Task: estimate the r2SCAN meta-GGA result for MnP-type FeAs in Pnma.
Answer: electrons per atom (filled shells, Fe 3d) 6.9, band centre from the Fermi level (filled shells, Fe 3d) -2.35 eV, electrons per atom (filled shells, As 4s) 1.7, band centre from the Fermi level (filled shells, As 4s) -11.89 eV, electrons per atom (filled shells, As 4p) 3.7 and band centre from the Fermi level (filled shells, As 4p) -4.35 eV

Task: estimate the r2SCAN+U result for WMn3O6 in R-3.
Answer: energy above hull 14 meV/atom and density 6.18 g/cm³

Task: estimate the HSE06 hybrid DFT result for HgCd4SSe4 in Imm2.
Answer: lattice constant a 4.317 Å, lattice constant b 4.316 Å, lattice constant c 30.44 Å, density 5.845 g/cm³, mean distance to the nearest neighbour 2.631 Å and shortest distance between two atoms 2.569 Å

Task: estimate the SevenNet-l3i5 (machine-learned potential) result for AgLaMg2 in F-43m.
Answer: lowest optical phonon at the zone centre (negative if imaginary) 71.03 cm⁻¹

Q: What does r2SCAN meta-GGA give for Pa2Rb2O5F2 in I4/mmm?
A: The energy above hull is 34 meV/atom, the cohesive energy is 6.23 eV/atom, the density is 5.81 g/cm³ and the formation energy with spin-orbit coupling is -3.498 eV/atom.

Q: What does HSE06 hybrid DFT give for substitutional bismuth on the indium site (Bi_In) in bixbyite In2O3 in Ia-3 (Wyckoff 24d, x = 0.28, y = 0, z = 0.25) (remark: further charges may be stable)?
A: The transition level above valence band (+2/+1) is 1.52 eV, the transition level below conduction band (+2/+1) is 1.07 eV, the transition level above valence band (+1/0) is 1.69 eV and the transition level below conduction band (+1/0) is 0.91 eV.

Q: What does r2SCAN meta-GGA give for FeMn2Hf3 in P4/mmm?
A: The states at the Fermi level is 0.76 per eV per atom.

Task: estimate the r2SCAN with HSE06 band edges result for substitutional tin on the arsenic site (Sn_As) in MgAs2 in I4122.
Answer: transition level above valence band (+3/+1) 0.17 eV, transition level below conduction band (+3/+1) 1.32 eV, transition level above valence band (+1/0) 0.42 eV, transition level below conduction band (+1/0) 1.06 eV, transition level above valence band (0/-1) 0.75 eV and transition level below conduction band (0/-1) 0.73 eV

Q: What does r2SCAN meta-GGA give for V3Rh7O20 in Cmmm?
A: The formation energy is -1.5 eV/atom.

Task: estimate the r2SCAN+U+rVV10 result for MnNaRb2Br6 in Fm-3m.
Answer: absorption of a small sphere in water (400 to 700 nm) 3.2 μm²/μm³ and absorption of a small sphere in water (700 to 1350 nm) 8.5 μm²/μm³

Q: What does r2SCAN meta-GGA give for BiGa4Zn in C2/m?
A: The colour CIELAB (L*) is 87, the colour CIELAB (a*) is 0.00, the colour CIELAB (b*) is -2 and the colour CIELAB (C*) is 2.

Q: What does HSE06 hybrid DFT give for the (100) face of olivine-type Mg2GeS4 (top layer Mg, then 2 S, from the bulk band edges)?
A: The surface electron affinity is 4.1 eV.

Task: estimate the r2SCAN meta-GGA result for Pb2UO10P2 in P-1.
Answer: mean Bader basin volume (Pb) 23.5 Å³, mean Bader basin volume (U) 14.5 Å³, mean Bader basin volume (P) 2.8 Å³ and mean Bader basin volume (O) 15.7 Å³

Task: estimate the r2SCAN+rVV10 result for substitutional silver on the copper site (Ag_Cu) (site 2 of 3) in InCu2ScO4 in C2/m (1-in-8 replacement).
Answer: substitution energy 0.6 eV

Task: estimate the HSE06 hybrid DFT result for NaCdGaF6 in P-31c.
Answer: computed band gap 6.7 eV

Task: estimate the r2SCAN+rVV10 result for Bi4Zn3AgBa2 in P-4m2.
Answer: interband ε2 (3 eV) 16 and interband ε2 (5 eV) 5.9

Q: What does r2SCAN meta-GGA give for La5Zn4In in P4/mmm?
A: The states at the Fermi level is 0.90 per eV per atom.

Q: What does r2SCAN meta-GGA give for In2AuHf3 in P4/mmm?
A: The resistivity times mean free path along worst axis is 18.8 ×10⁻¹⁶ Ω m².

Q: What does r2SCAN meta-GGA give for MoV5N6 in P-62m?
A: The resistivity at 300 K of a square wire 8 nm wide in r2SCAN is 19.8 μΩ cm.

Task: estimate the r2SCAN shifted to the HSE06 gap result for Zr3As4O20 in P-1.
Answer: refractive index at long wavelengths 1.68, electronic permittivity 2.82, refractive index at 589 nm 1.70, birefringence at long wavelengths 0.067, birefringence at 589 nm 0.070 and Abbe number 33

Q: What does DFT (PBEsol) give for BaMgAg2V2O8 in P-3 (+2.25% uniaxial strain along [1-100])?
A: The lowest optical phonon at the zone centre (negative if imaginary) is 30.30 cm⁻¹.

Q: What does r2SCAN+rVV10 with HSE06 band edges give for a film of P63/mmc Hf (0001) on P-6m2 GaSe (0001) (remark: this method failed a lab check: a barrier's change between two metals on one substrate)?
A: The electron barrier is 1.39 eV and the hole barrier is 0.395 eV.

Task: estimate the r2SCAN shifted to the HSE06 gap result for Ta3PuRb2O12 in R-3m.
Answer: refractive index at 589 nm (across c) 2.27 and refractive index at 589 nm (along c) 2.30

Q: What does r2SCAN+U give for Fe3CoBi4O12 in P1?
A: The mean electron effective mass is 16.00 m_e.